First-principles data

formula	space group	functional	result
orthorhombic Ce₂PtGa	Amm2, orthorhombic	DFT-r2SCAN	plasma frequency ω_p 2.09 eV; rms Fermi velocity ⟨v_F²⟩^(1/2) 1.89 ×10⁵ m/s; λ × ρ_0 23.7 ×10⁻¹⁶ Ω m²; minimum plasma frequency 1.77 eV; maximum plasma energy ħω_p 2.29 eV; resistivity × MFP along the best axis 20.3 ×10⁻¹⁶ Ω m²
rhombohedral ScZr₃Ru₄	R3̄m, rhombohedral	DFT-r2SCAN	plasma frequency ω_p 5.20 eV; rms Fermi velocity ⟨v_F²⟩^(1/2) 8.23 ×10⁵ m/s; λ × ρ_0 15.8 ×10⁻¹⁶ Ω m²; minimum plasma frequency 5.19 eV; maximum plasma energy ħω_p 5.21 eV; resistivity × MFP along the best axis 15.7 ×10⁻¹⁶ Ω m²
orthorhombic SrMgSi₂	Pnma, orthorhombic	DFT-r2SCAN	plasma frequency ω_p 2.17 eV; rms Fermi velocity ⟨v_F²⟩^(1/2) 5.62 ×10⁵ m/s; λ × ρ_0 63.4 ×10⁻¹⁶ Ω m²; minimum plasma frequency 0.72 eV; maximum plasma energy ħω_p 3.54 eV; resistivity × MFP along the best axis 24.9 ×10⁻¹⁶ Ω m²
hexagonal La₃Mg₃Pt₂In	P6̄2m, hexagonal	DFT-r2SCAN	plasma frequency ω_p 3.12 eV; rms Fermi velocity ⟨v_F²⟩^(1/2) 4.09 ×10⁵ m/s; λ × ρ_0 21.8 ×10⁻¹⁶ Ω m²; minimum plasma frequency 2.21 eV; maximum plasma energy ħω_p 4.41 eV; resistivity × MFP along the best axis 11.6 ×10⁻¹⁶ Ω m²
monoclinic CuMo₆Te₆	C2/m, monoclinic	r²SCAN+rVV10	plasma frequency ω_p 1.35 eV; rms Fermi velocity ⟨v_F²⟩^(1/2) 2.20 ×10⁵ m/s; λ × ρ_0 66.1 ×10⁻¹⁶ Ω m²; minimum plasma frequency 0.84 eV; maximum plasma energy ħω_p 1.69 eV; resistivity × MFP along the best axis 48.9 ×10⁻¹⁶ Ω m²
triclinic Zr₆PdN	P1̄, triclinic	DFT-r2SCAN	plasma frequency ω_p 2.62 eV; rms Fermi velocity ⟨v_F²⟩^(1/2) 2.42 ×10⁵ m/s; λ × ρ_0 18.8 ×10⁻¹⁶ Ω m²; minimum plasma frequency 2.20 eV; maximum plasma energy ħω_p 2.98 eV; resistivity × MFP along the best axis 15.4 ×10⁻¹⁶ Ω m²
ZnPdGaO4	C2/m	DFT-r2SCAN	plasma frequency ω_p 0.24 eV; rms Fermi velocity ⟨v_F²⟩^(1/2) 1.01 ×10⁵ m/s; λ × ρ_0 963 ×10⁻¹⁶ Ω m²; minimum plasma frequency 0.21 eV; maximum plasma energy ħω_p 0.26 eV; resistivity × MFP along the best axis 752 ×10⁻¹⁶ Ω m²
Yb	Fm-3m	DFT-r2SCAN	plasma frequency ω_p 1.83 eV; rms Fermi velocity ⟨v_F²⟩^(1/2) 2.53 ×10⁵ m/s; λ × ρ_0 43.8 ×10⁻¹⁶ Ω m²
monoclinic Ba₂Ca₃Ga₂	C2/m, monoclinic	DFT-r2SCAN	plasma frequency ω_p 0.83 eV; rms Fermi velocity ⟨v_F²⟩^(1/2) 2.14 ×10⁵ m/s; λ × ρ_0 172 ×10⁻¹⁶ Ω m²; minimum plasma frequency 0.65 eV; maximum plasma energy ħω_p 1.01 eV; resistivity × MFP along the best axis 136 ×10⁻¹⁶ Ω m²
tetragonal Ba₂Ag₂In	P4/mbm, tetragonal	DFT-r2SCAN	plasma frequency ω_p 3.61 eV; rms Fermi velocity ⟨v_F²⟩^(1/2) 4.59 ×10⁵ m/s; λ × ρ_0 19.3 ×10⁻¹⁶ Ω m²; minimum plasma frequency 3.60 eV; maximum plasma energy ħω_p 3.63 eV; resistivity × MFP along the best axis 18.7 ×10⁻¹⁶ Ω m²
TaVRhIr	I-4m2	DFT-r2SCAN	plasma frequency ω_p 4.36 eV; rms Fermi velocity ⟨v_F²⟩^(1/2) 4.28 ×10⁵ m/s; λ × ρ_0 12.0 ×10⁻¹⁶ Ω m²; minimum plasma frequency 4.04 eV; maximum plasma energy ħω_p 4.52 eV; resistivity × MFP along the best axis 11.2 ×10⁻¹⁶ Ω m²
tetragonal MgW₄Ir₅	P4/mmm, tetragonal	DFT-r2SCAN	plasma frequency ω_p 6.30 eV; rms Fermi velocity ⟨v_F²⟩^(1/2) 7.14 ×10⁵ m/s; λ × ρ_0 9.27 ×10⁻¹⁶ Ω m²; minimum plasma frequency 4.80 eV; maximum plasma energy ħω_p 6.93 eV; resistivity × MFP along the best axis 7.65 ×10⁻¹⁶ Ω m²
hexagonal LaAgIn	P6̄2m, hexagonal	DFT-r2SCAN	plasma frequency ω_p 2.67 eV; rms Fermi velocity ⟨v_F²⟩^(1/2) 3.51 ×10⁵ m/s; λ × ρ_0 25.5 ×10⁻¹⁶ Ω m²; minimum plasma frequency 2.21 eV; maximum plasma energy ħω_p 3.41 eV; resistivity × MFP along the best axis 15.6 ×10⁻¹⁶ Ω m²
monoclinic PdAu₃Al	C2/m, monoclinic	DFT-r2SCAN	plasma frequency ω_p 5.59 eV; rms Fermi velocity ⟨v_F²⟩^(1/2) 8.29 ×10⁵ m/s; λ × ρ_0 14.0 ×10⁻¹⁶ Ω m²; minimum plasma frequency 5.27 eV; maximum plasma energy ħω_p 5.75 eV; resistivity × MFP along the best axis 12.1 ×10⁻¹⁶ Ω m²
CaNi2Al	P63/mmc	DFT-r2SCAN	plasma frequency ω_p 5.49 eV; rms Fermi velocity ⟨v_F²⟩^(1/2) 5.97 ×10⁵ m/s; λ × ρ_0 10.0 ×10⁻¹⁶ Ω m²; minimum plasma frequency 3.26 eV; maximum plasma energy ħω_p 6.32 eV; resistivity × MFP along the best axis 7.72 ×10⁻¹⁶ Ω m²
orthorhombic LaAg₂Ga	Amm2, orthorhombic	DFT-r2SCAN	plasma frequency ω_p 3.06 eV; rms Fermi velocity ⟨v_F²⟩^(1/2) 3.95 ×10⁵ m/s; λ × ρ_0 22.3 ×10⁻¹⁶ Ω m²; minimum plasma frequency 2.71 eV; maximum plasma energy ħω_p 3.29 eV; resistivity × MFP along the best axis 19.6 ×10⁻¹⁶ Ω m²
Sc2NiGe2	C2/m	DFT-r2SCAN	plasma frequency ω_p 2.74 eV; rms Fermi velocity ⟨v_F²⟩^(1/2) 3.17 ×10⁵ m/s; λ × ρ_0 22.8 ×10⁻¹⁶ Ω m²; minimum plasma frequency 2.43 eV; maximum plasma energy ħω_p 2.95 eV; resistivity × MFP along the best axis 19.1 ×10⁻¹⁶ Ω m²
orthorhombic La₂RhIrGe₄	Amm2, orthorhombic	DFT-r2SCAN	plasma frequency ω_p 4.53 eV; rms Fermi velocity ⟨v_F²⟩^(1/2) 6.12 ×10⁵ m/s; λ × ρ_0 15.3 ×10⁻¹⁶ Ω m²; minimum plasma frequency 2.29 eV; maximum plasma energy ħω_p 5.63 eV; resistivity × MFP along the best axis 10.1 ×10⁻¹⁶ Ω m²
orthorhombic LaPdSn₄	Cmcm, orthorhombic	DFT-r2SCAN	plasma frequency ω_p 4.42 eV; rms Fermi velocity ⟨v_F²⟩^(1/2) 6.46 ×10⁵ m/s; λ × ρ_0 17.3 ×10⁻¹⁶ Ω m²; minimum plasma frequency 2.68 eV; maximum plasma energy ħω_p 5.17 eV; resistivity × MFP along the best axis 13.3 ×10⁻¹⁶ Ω m²
tetragonal Hf₂CrIn	P4/mmm, tetragonal	DFT-r2SCAN	plasma frequency ω_p 3.21 eV; rms Fermi velocity ⟨v_F²⟩^(1/2) 3.92 ×10⁵ m/s; λ × ρ_0 20.0 ×10⁻¹⁶ Ω m²; minimum plasma frequency 1.86 eV; maximum plasma energy ħω_p 3.71 eV; resistivity × MFP along the best axis 15.2 ×10⁻¹⁶ Ω m²
BaCaMgAl	F-43m	DFT-r2SCAN	plasma frequency ω_p 3.80 eV; rms Fermi velocity ⟨v_F²⟩^(1/2) 4.79 ×10⁵ m/s; λ × ρ_0 17.5 ×10⁻¹⁶ Ω m²
monoclinic Ca₆ZnIn₃	P2₁/m, monoclinic	DFT-r2SCAN	plasma frequency ω_p 1.57 eV; rms Fermi velocity ⟨v_F²⟩^(1/2) 2.88 ×10⁵ m/s; λ × ρ_0 60.2 ×10⁻¹⁶ Ω m²; minimum plasma frequency 1.19 eV; maximum plasma energy ħω_p 1.96 eV; resistivity × MFP along the best axis 38.6 ×10⁻¹⁶ Ω m²
IrPtSb4	P21/c	DFT-r2SCAN	plasma frequency ω_p 3.27 eV; rms Fermi velocity ⟨v_F²⟩^(1/2) 3.98 ×10⁵ m/s; λ × ρ_0 20.3 ×10⁻¹⁶ Ω m²; minimum plasma frequency 3.07 eV; maximum plasma energy ħω_p 3.47 eV; resistivity × MFP along the best axis 18.8 ×10⁻¹⁶ Ω m²
rhombohedral Mg₃Au₂Al₇	R3̄m, rhombohedral	DFT-r2SCAN	plasma frequency ω_p 6.05 eV; rms Fermi velocity ⟨v_F²⟩^(1/2) 9.46 ×10⁵ m/s; λ × ρ_0 13.5 ×10⁻¹⁶ Ω m²; minimum plasma frequency 3.44 eV; maximum plasma energy ħω_p 6.99 eV; resistivity × MFP along the best axis 10.4 ×10⁻¹⁶ Ω m²